First-principles data

Mg$_4$CsP$_3$ (space group P4/mmm, tetragonal) by HSEsol => static dielectric constant 12.4